Calculated properties

SiSe₂ (P3̄m1) by r²SCAN+D3(BJ) → conventional cell volume 64.50 Å³, number of formula units Z 1
SrCaLa₂Pd₄As₄ (C2/m) by BEEF-vdW → cell volume V (24 atoms) 557.1 Å³
intermetallic Al₂Mo (P4/mmm) by LDA → unit cell volume (Z = 1) 54.78 Å³
chromium aluminum nitride (Cr₂AlN) (P6₃/mmc) by r²SCAN → cell volume 92.55 Å³, number of atoms in the cell 8, volume per atom 11.57 Å³
aluminum niobium oxide (AlNbO₄) (P2₁2₁2) by optPBE-vdW → cell volume V 125.4 Å³, number of atoms in the cell 12
hafnium zirconium lead oxide (Hf₂ZrPbO₈) (I4̄) by GGA-PBEsol → cell volume (Z = 2) 275.8 Å³
barium silver telluride (Ba₂AgTe₄) (P4̄m2) by r²SCAN → unit cell volume (7 atoms) 243.9 Å³, volume per atom 34.84 Å³
intermetallic Sr₃Ag₈Al₃ (C2/m) by r²SCAN → unit-cell volume (Z = 2) 623.6 Å³